Simulation summary

Co7Pt in Fm-3m / DFT-r2SCAN / density ρ 10.93 g/cm^3 / atomisation energy per atom 4.83 eV/atom / DOS at EF 0.80 per eV per atom
Ca6FeN5 in R3c / DFT-r2SCAN / density ρ 2.91 g/cm^3 / formation energy with respect to competing phases 80 meV atom⁻¹ / atomisation energy per atom 4.30 eV/atom / DOS at EF 0.13 per eV per atom
Ti4Sn2C3 in P-3m1 / DFT-r2SCAN / density ρ 6.24 g/cm^3 / atomisation energy per atom 6.08 eV/atom / DOS at EF 0.279 per eV per atom
AgVWO6 in Cc / DFT-r2SCAN / density ρ 5.43 g/cm^3 / formation energy with respect to competing phases 64 meV atom⁻¹ / atomisation energy per atom 5.59 eV/atom
MnRuAl2 in P4/mmm / DFT-r2SCAN / density ρ 6.50 g/cm^3 / formation energy with respect to competing phases 28 meV atom⁻¹ / atomisation energy per atom 4.73 eV/atom / DOS at EF 0.31 per eV per atom
glassy Zn-Sn-Ga-In-O (cation ratio Zn:Sn:Ga:In = 57:19:12:12) / r2SCAN+rVV10 (remark: a learned potential made the glass) / density ρ 5.992 g/cm^3 / Young's modulus of elasticity 111.926 GPa / mean cation coordination number 4.718 / average nearest-neighbor bond length 2.017 Å / per-atom formation energy -1.693 eV/atom
Fe4Co8Ga3Si in Pm-3m / DFT-r2SCAN / density ρ 8.583 g/cm^3 / nearest-neighbor distance averaged over all atoms 2.426 Å / lattice constant a 5.650 Å / avg. NN distance at the Ga site (8 neighbors) 2.460 Å
Ba3Ni2O5 in C2 / r2SCAN+U / density ρ 5.73 g/cm^3 / formation energy with respect to competing phases 96 meV atom⁻¹